{"formula": "Co₄GeSi₃", "sg": "R3, #146", "xc": "PET-OMAD-S (machine-learned potential)", "volume of the unit cell (hexagonal axes) [Å³]": 261.0, "number of formula units Z": 3}
{"formula": "Hf3SnO8", "sg": "P-43m", "xc": "optB88-vdW", "volume of the conventional unit cell [Å³]": 133.7, "number of atoms in the cell": 12, "volume per atom [Å³]": 11.14}
{"formula": "Lu3Se2S2", "sg": "Cmmm", "xc": "r2SCAN+rVV10", "unit cell volume [Å³]": 323.1, "number of atoms in the cell": 14}
{"formula": "NbO₈W₂", "sg": "P2₁/m, #11", "xc": "r2SCAN+rVV10", "cell volume V (22 atoms) [Å³]": 325.8}
{"formula": "In₅Zn", "sg": "Cmmm, #65", "xc": "r2SCAN", "cell volume (Z = 2) [Å³]": 292.5, "volume per atom [Å³]": 24.37}
{"formula": "CoIn3Sb3", "sg": "Fmm2", "xc": "PBEsol", "cell volume V (28 atoms) [Å³]": 640.8, "volume per atom [Å³]": 22.89}
{"formula": "Cr₃MnPt₁₂", "sg": "P4/mmm, #123", "xc": "r2SCAN", "unit cell volume (16 atoms) [Å³]": 237.8}
{"formula": "Sc2AlInSe6", "sg": "Cm", "xc": "HSE06+D3", "remark": "doubtful: this method may have relaxed the cell to another structure than the given one", "unit cell volume [Å³]": 491.3, "number of formula units Z": 2}
{"formula": "Ag₄Ba₃La", "sg": "P4/mmm, #123", "xc": "PBEsol", "cell volume [Å³]": 243.8, "number of formula units Z": 1, "volume per atom [Å³]": 30.47}
{"formula": "MoS₂Se₄W₂", "sg": "R3m, #160", "xc": "HSE06+D3", "volume of the unit cell (hexagonal axes) [Å³]": 490.6, "number of formula units Z": 3}
{"formula": "CoHf₆Ni₃Si₆", "sg": "Cm, #8", "xc": "PBEsol", "unit cell volume (32 atoms) [Å³]": 475.0, "volume per atom [Å³]": 14.84}
{"formula": "CrPb₃S₅", "sg": "P6₃/mcm, #193", "xc": "r2SCAN", "volume of the unit cell [Å³]": 394.9, "number of atoms in the cell": 18}
{"formula": "Ba₃GeHf₂O₉", "sg": "P6₃/mmc, #194", "xc": "r2SCANh", "unit-cell volume (Z = 4) [Å³]": 833.4}
{"formula": "N₂NbTa", "sg": "P3̄m1, #164", "xc": "PBEsol", "conventional cell volume [Å³]": 42.39, "number of formula units Z": 1, "volume per atom [Å³]": 10.60}
{"formula": "KMnSn3O8", "sg": "Cm", "xc": "r2SCAN+U", "cell volume V (Z = 2) [Å³]": 342.2}
{"formula": "Cs2Pb2S3", "sg": "C2", "xc": "r2SCAN", "cell volume [Å³]": 570.9, "number of atoms in the cell": 14}
{"formula": "AtPSr₂", "sg": "R3̄m, #166", "xc": "r2SCAN", "conventional cell volume (hexagonal axes, Z = 3) [Å³]": 433.0, "volume per atom [Å³]": 36.09}
{"formula": "Ta2V2Si4SbP3", "sg": "I4mm", "xc": "HISS", "volume of the conventional unit cell [Å³]": 350.1, "number of atoms in the cell": 24}
{"formula": "HSi₃", "sg": "P3̄m1, #164", "xc": "rev-vdW-DF2", "cell volume (8 atoms) [Å³]": 145.4}
{"formula": "BiO₂Y₂", "sg": "Cmce, #64", "xc": "r2SCAN+rVV10", "cell volume V [Å³]": 801.2, "number of formula units Z": 8, "volume per atom [Å³]": 20.03}
{"formula": "As₂Mg₆NP", "sg": "Fm3̄m, #225", "xc": "r2SCAN+rVV10", "conventional cell volume (Z = 4) [Å³]": 714.0}
{"formula": "ordered Ba₂SeBr₀.₅Cl₁.₅", "sg": "Cm, #8", "xc": "PBEsol", "cell volume V (20 atoms) [Å³]": 671.6}
{"formula": "Ge₂Ir₂Nd", "sg": "P4/nmm, #129", "xc": "PET-OMat-S (machine-learned potential)", "unit-cell volume (10 atoms) [Å³]": 186.3}
{"formula": "Fe₂Ni₁₁O₁₄", "sg": "Pmma, #51", "xc": "HSE06", "unit cell volume [Å³]": 510.8, "number of atoms in the cell": 54}